Simulation summary

Formula  Space group  Theory  Result
Suzuki-phase Na6FeCl8  -  r2SCAN+U  maximum spin moment within an atomic sphere 3.64 μ_B
K4LiNp3O12  I4/mmm, #139  r2SCAN+U  maximum spin moment within an atomic sphere 0.92 μ_B; average spin splitting within 1 eV below the valence band maximum 0.022 eV; avg. spin splitting (CBM to CBM + 1 eV) 0.013 eV; energy of the lowest competing magnetic order relative to the lowest altermagnetic order 0.2 meV per magnetic atom
BaCo2GeAs  I4mm, #107  r²SCAN  maximum spin moment within an atomic sphere 1.02 μ_B; energy of the lowest competing magnetic order relative to the lowest altermagnetic order -48 meV per magnetic atom
Mn2PS6  P-31m, #162  r2SCAN+rVV10  maximum spin moment within an atomic sphere 2.70 μ_B
VS2Br2  P-1, #2  r2SCAN+rVV10  maximum spin moment within an atomic sphere 1.07 μ_B
Pu2Ir3Si  R-3m  r²SCAN  maximum spin moment within an atomic sphere 4.40 μ_B
FeCoGa2  P4/mmm, #123  r²SCAN  maximum spin moment within an atomic sphere 2.29 μ_B
Heusler Ru2MnGa  -  r²SCAN  maximum spin moment within an atomic sphere 3.02 μ_B
Cs2NbF6  P-3m1, #164  r²SCAN  maximum spin moment within an atomic sphere 0.49 μ_B
LiMnO(AsO4)  P-1, #2  r2SCAN+U  maximum spin moment within an atomic sphere 2.47 μ_B
FeSnF6  P-1, #2  r2SCAN+U  maximum spin moment within an atomic sphere 3.49 μ_B
Fe(SeO3)F  P2_1/c, #14  r2SCAN+U  maximum spin moment within an atomic sphere 4.00 μ_B; energy of the lowest competing magnetic order relative to the lowest altermagnetic order -14 meV per magnetic atom
CoPd2Pt5  I4/mmm, #139  r²SCAN  maximum spin moment within an atomic sphere 2.34 μ_B
Fe3Rh13  Amm2  r²SCAN  maximum spin moment within an atomic sphere 3.32 μ_B
La3Sc2Mg3  Immm, #71  r²SCAN  maximum spin moment within an atomic sphere 0.30 μ_B
Ca5CuO6  C2/m, #12  r2SCAN+U  maximum spin moment within an atomic sphere 0.67 μ_B
Li2CuCl4  C2/m, #12  r2SCAN+U  maximum spin moment within an atomic sphere 0.60 μ_B
Zr5FeBi3  P-62m, #189  r²SCAN  maximum spin moment within an atomic sphere 2.39 μ_B; energy of the lowest competing magnetic order relative to the lowest altermagnetic order -42 meV per magnetic atom
Y6Pd2Si  P-62m, #189  r²SCAN  maximum spin moment within an atomic sphere 0.21 μ_B
VRuAs  P-62m  r²SCAN  maximum spin moment within an atomic sphere 1.95 μ_B